Computed values

With DFT (r2SCAN), we obtain for Sc2Ag3Ge3 (space group Pm) a unit cell volume of 1507 Å³ and a number of atoms in the cell of 80.
Calculations on monoclinic CdLiI3 (space group C2/m) with HSE06+D3 yield a volume of the unit cell of 760.1 Å³, a number of atoms in the cell of 20 and a volume per atom of 38.00 Å³.
With PET-OMat-S (machine-learned potential), we obtain for NaBi (space group P4/mmm) a conventional cell volume (2 atoms) of 58.48 Å³ and a volume per atom of 29.24 Å³.
Calculations on tetragonal ZnBeGe2As4 (space group I-42m) with DFT (r2SCAN) yield a unit-cell volume of 336.8 Å³, a number of atoms in the cell of 16 and a volume per atom of 21.05 Å³.
Calculations on rocksalt ScS (space group Fm-3m) with BLYP yield a unit cell volume (8 atoms) of 150.2 Å³.
With DFT (r2SCAN), we obtain for monoclinic W2PN3 (space group Cm) a volume of the conventional unit cell of 132.1 Å³ and a number of formula units Z of 2.
Calculations on hexagonal Pb3NiLa5 (space group P6_3/mcm) with DFT (r2SCAN) yield a unit cell volume of 579.4 Å³ and a number of formula units Z of 2.
Calculations on CaAu3B (space group P4mm) with DFT (PBEsol) yield a cell volume (5 atoms) of 86.64 Å³.
Calculations on tetragonal Al2CuW (space group I4/mmm) with DFT (PBEsol) yield a unit-cell volume of 112.6 Å³ and a number of atoms in the cell of 8.
Calculations on ThFe2B2 (space group I4/mmm) with DFT (PBEsol) yield a volume of the conventional unit cell of 125.6 Å³, a number of atoms in the cell of 10 and a volume per atom of 12.56 Å³.
With DFT (r2SCAN), we obtain for Pb2CdSe3 (space group P-3m1) a volume of the conventional unit cell (Z = 1) of 162.4 Å³ and a volume per atom of 27.07 Å³.
With r²SCAN, at 300 K with vibrations, we obtain for half-Heusler TiNiSn (space group F-43m) a cell volume V (Z = 4) of 207.8 Å³ and a volume per atom of 17.32 Å³.
With r²SCAN+rVV10, we obtain for hexagonal Sc2KAsS2 (space group P6_3/mmc) a cell volume of 263.9 Å³, a number of atoms in the cell of 12 and a volume per atom of 21.99 Å³.
Calculations on tetragonal Au4NiMg2 (space group I4/mmm) with TM yield a cell volume of 238.4 Å³ and a number of formula units Z of 2.
With DFT (PBEsol), we obtain for pyrite FeS2 a cell volume (Z = 4) of 151.3 Å³ and a volume per atom of 12.61 Å³.
Calculations on orthorhombic RbNaO2 (space group Imm2) with DFT (PBEsol) yield a unit cell volume of 150.4 Å³ and a number of formula units Z of 2.
With rev-vdW-DF2, we obtain for tetragonal ZnCoBa2N (space group P4/mmm) a volume of the conventional unit cell of 116.5 Å³ and a number of formula units Z of 1.
With DFT (PBEsol), we obtain for VMoB2 (space group Cm) a cell volume of 306.2 Å³ and a number of atoms in the cell of 32.
With DFT (r2SCAN), we obtain for tetragonal Hf2Ge (space group I4/mcm) a unit-cell volume (12 atoms) of 230.4 Å³.
Calculations on trigonal Ga2BAs3 (space group P3m1) with DFT (PBE) yield a conventional cell volume of 123.6 Å³ and a number of formula units Z of 1.
With GFN1-xTB (tight binding), we obtain for rhombohedral Ga4AlNP4 (space group R3m) a volume of the unit cell (hexagonal axes) of 614.3 Å³ and a number of formula units Z of 3.
With PET-OMat-S (machine-learned potential), we obtain for tetragonal Al2GaFe5 (space group P4_2/mmc) a volume of the conventional unit cell of 188.4 Å³ and a number of formula units Z of 2.
With DFT (r2SCAN), we obtain for tetragonal Pt2Co (space group I4/mmm) a unit cell volume of 84.12 Å³, a number of formula units Z of 2 and a volume per atom of 14.02 Å³.
Calculations on orthorhombic NbTi2TaO8 (space group Pmmm) with MACE-MPA-0 (machine-learned potential) yield a unit cell volume (12 atoms) of 137.9 Å³.
Calculations on cubic AlCuPt (space group F-43m) with PET-OMat-S (machine-learned potential) yield a cell volume V of 190.5 Å³ and a number of atoms in the cell of 12.
Calculations on cubic BN (space group F-43m) with hybrid DFT (HSE06) yield a unit cell volume (8 atoms) of 46.57 Å³.
With DFT (PBEsol), we obtain for orthorhombic Cu2BeSiSe4 (space group Pmm2) (remark: doubtful: it relaxed to a cell whose proportions differ from the given one's by over 8%) a volume of the unit cell of 156.6 Å³ and a number of atoms in the cell of 8.
With MACE-MPA-0 (machine-learned potential), we obtain for trigonal Cu2AgSb (space group P3m1) a unit cell volume (12 atoms) of 213.1 Å³ and a volume per atom of 17.76 Å³.
Calculations on orthorhombic AgPtMo3W3 (space group Pmmm) with DFT (r2SCAN) yield a volume of the unit cell (Z = 1) of 125.0 Å³ and a volume per atom of 15.63 Å³.
With rVV10, we obtain for monoclinic NbTaSnTe6 (space group Cm) a unit cell volume (18 atoms) of 543.9 Å³.
With DFT (r2SCAN), we obtain for NiIrSi (space group F-43m) a unit-cell volume of 161.3 Å³ and a number of atoms in the cell of 12.
With DFT (r2SCAN), we obtain for monoclinic Cu6Ba3SiGe2 (space group C2/m) a unit-cell volume of 522.3 Å³ and a number of atoms in the cell of 24.